Simulation summary

| compound | space group | case | method | remark | result |
|---|---|---|---|---|---|
| C₁₃H₁₆N₂O₉ | P2₁, No. 4 | - | r2SCAN+rVV10 shifted to the HSE06 gap | - | refractive index extrapolated to infinite wavelength 1.66; electronic part of the relative permittivity (εel) 2.75; n(589 nm) 1.68; long-wavelength birefringence 0.208; refractive-index anisotropy at 589 nm 0.232; Abbe coefficient 36 |
| trigonal CaCd₂Sb₂ (0001) with a CuAu-type NbIr (110) overlayer | - | - | r2SCAN+rVV10 | - | shortest interatomic distance across the interface 2.63 Å; interfacial dipole 0.89 eV |
| Ga₂AlB₂N₅ | R3m, No. 160 | under 6 GPa pressure | r2SCAN meta-GGA | - | volumetric change -2.396 % |
| CsAgPuS₃ (cesium silver plutonium sulfide) | Cmcm, No. 63 | - | r2SCAN+rVV10 | - | magnetization 0.29 T |
| Ca3Ga3Ge3O14 | P321 | - | r2SCAN meta-GGA | - | magnetization 0.041 T; P(EF) -100 % |
| Y₂FeNi₃P₄ (yttrium iron nickel phosphide) | P-4m2, No. 115 | - | r2SCAN meta-GGA | - | formation energy -1.00 eV/atom |
| Li₆Mn₂O₇ (lithium manganese oxide) | P-1, No. 2 | - | r2SCAN meta-GGA | - | elastic shear modulus 81 GPa; modulus of elasticity 197 GPa |
| Sc3HfZn4 | P4/mmm | - | r2SCAN meta-GGA | - | elastic shear modulus 50.8 GPa; modulus of elasticity 128 GPa; Poisson ratio 0.27; density 6.54 g/cc; bulk modulus B 91.5 GPa; universal anisotropic index 1.6 |
| Pd9Sn2Te | P4/mmm | - | r2SCAN meta-GGA | - | number of electrons in occupied 4d states per Pd atom 9.4; centre of gravity of the occupied Pd 4d states with respect to the Fermi energy -2.93 eV; number of electrons in occupied 5s states per Sn atom 1.4; centre of gravity of the occupied Sn 5s states with respect to the Fermi energy -7.92 eV; number of electrons in occupied 5p states per Sn atom 2.4; centre of gravity of the occupied Sn 5p states with respect to the Fermi energy -4.52 eV |
| NbVB₄ (niobium vanadium boride) | P6/mmm, No. 191 | - | r2SCAN meta-GGA | - | interband ε2 averaged over 800–2500 nm 51 |
| 1L-ScOBr/1L-MoₓW₁₋ₓSe₂ (x = 0.25) | - | - | r2SCAN+rVV10 | - | interface binding energy 12.3 meV Å⁻²; interfacial distance 3.55 Å; interfacial dipole -0.0892 eV |
| SbSeCl | R-3m, No. 166 | two-dimensional crystal, 2L | HSE06+D3 | - | mean NN distance 2.790 Å; height difference Δz between the highest and lowest atoms 9.487 Å; average spacing between neighboring layers 6.326 Å |
| MgAu₅Al intermetallic | P4/mmm, No. 123 | - | r2SCAN meta-GGA | - | elastic shear modulus 27.1 GPa; modulus of elasticity 75.7 GPa; Poisson ratio 0.40; density 13.8 g/cc; bulk modulus B 122 GPa; universal anisotropic index 0.86 |
| Fe3Si2 | R-3m | - | PBEsol+DMFT | - | largest long-lived d-shell local moment in the paramagnetic state 0.908 Bohr magnetons; largest instantaneous d-electron local moment 1.897 Bohr magnetons; QP mass enhancement 2.253 |
| W₅Ag intermetallic | Cmmm, No. 65 | biaxially strained by -2% in the (001) plane | DFT (PBEsol) | - | lowest zone-center optical phonon frequency (negative if imaginary) 54.31 cm-1 |
| Mg₂ZnRuO₆ (magnesium zinc ruthenium oxide) | R3, No. 146 | at a temperature of 300 K | r2SCAN meta-GGA | - | median phonon mean free path for heat conduction 20 nm; median group velocity vg of the heat carriers 3.4 km s⁻¹; median phonon scattering time for heat-carrying modes 5.3 ps |
| Li₅Hf₂F₁₃ (lithium hafnium fluoride) | C2/m, No. 12 | - | r2SCAN meta-GGA | - | valence-band separation Ev1 − Ev2 0.00 eV |
| cubic ScAs (100)/rock-salt NiO (100) | - | - | r2SCAN+rVV10 with HSE06 band edges | this method failed a lab check: a barrier's change between two metals on one substrate | ΦBn 2.74 eV; ΦBp 1.89 eV |
| tetragonal CsAuI₃ perovskite | I4/mmm, No. 139 | - | vdW-DF-cx | - | formation energy -0.72 eV/atom |
| Ca₃PdAl₃Si₂ (calcium palladium aluminum silicide) | P-62m, No. 189 | - | r2SCAN meta-GGA | - | λ at the reflectance dip 690 nm; reflectance at the dip 45 % |
| Ba₂LaInO₅ (barium lanthanum indium oxide) | Cmc2₁, No. 36 | conduction electrons | HSE06 + SOC | - | maximum PF/τ at 300 K 2.6 ×10¹⁰ W/(m K² s); maximum PF/τ at 600 K 7.2 ×10¹⁰ W/(m K² s); maximum PF/τ at 900 K 13 ×10¹⁰ W/(m K² s) |
| Y3AgGa3Ge2 | P-62m | - | r2SCAN meta-GGA | - | elastic shear modulus 36.2 GPa; modulus of elasticity 94.7 GPa; Poisson ratio 0.31; density 6.59 g/cc; bulk modulus B 81.2 GPa; universal anisotropic index 0.91 |
| Hf₅P₆ (hafnium phosphide) | C2/m, No. 12 | - | r2SCAN meta-GGA | metallic, and in good metals electrons carry most of the heat | bulk-to-shear modulus ratio 1.42; longitudinal wave velocity 5.12 km s⁻¹; transverse speed of sound 3.08 km s⁻¹; mean sound velocity vm 3.41 km s⁻¹; Debye temperature TD 379 K; glass limit of κ_lat 0.88 W m-1 K-1 |
| Mg8ThSi7F48 | R-3 | - | r2SCAN meta-GGA | - | V/N 11.7 Å³ per atom |